Calculated properties

[DFT (LDA)] NbPbS2 (space group P63/mmc), I substituting for S, 1 in 16: substitutional energy = 1.16 eV
[SevenNet-0 (machine-learned potential)] Al2Se3 (space group R3), Sb substituting for Se (site 2 of 4), 1 in 24: substitutional energy = 1.42 eV
[MACE-MPA-0 (machine-learned potential)] GaAlGeO5 (space group Pc), cadmium atom occupying a gallium lattice site (6-fold site), substitution level 1/4: substitutional energy = 3.21 eV
[DFT-PBE] ordered PbSnS1.5Se0.5 (space group R3m), arsenic atom occupying a sulfur lattice site (next to 6 Sn), substitution level 1/12: substitutional energy = 1.07 eV
[DFT (LDA)] MoSeTe (space group P-6m2), chromium atom occupying a molybdenum lattice site (next to 6 Se), substitution level 1/8 (remark: doubtful: it includes the strain energy of another functional's geometry): substitutional energy = 0.90 eV
[PET-OMAD-S+D3(BJ) (machine-learned potential)] W4S3Se5 (space group P3m1), N substituting for S (site 2 of 3), 1 in 9: substitutional energy = 1.58 eV
[DFT-PBEsol] Ga2AlAsSb2 (space group P21), indium atom occupying a gallium lattice site (next to 4 Sb), substitution level 1/8: substitutional energy = 0.27 eV
[r2SCAN+rVV10] Ga4Al3As7 (space group R3m), tin atom occupying an aluminum lattice site (site 2 of 3), substitution level 1/9 (remark: doubtful: it includes the strain energy of another functional's geometry): substitutional energy = 2.07 eV
[DFT-PBEsol] ordered In0.2Ga0.8Sb (space group Cm), mercury atom occupying a gallium lattice site (site 3 of 4), substitution level 1/12 (remark: doubtful): substitutional energy = 0.56 eV
[DFT-PBEsol] β-HgS (space group F-43m), lithium atom occupying a mercury lattice site, substitution level 1/16: substitutional energy = -1.18 eV
[r2SCAN+D3(BJ)] Pt3SSe5 (space group Cm), arsenic atom occupying a selenium lattice site (site 5 of 5), substitution level 1/15: substitutional energy = 0.22 eV
[DFT (LDA)] TaWSe4 (space group P-6m2), Nb substituting for W, 1 in 4 (remark: doubtful: it includes the strain energy of another functional's geometry): substitutional energy = -1.15 eV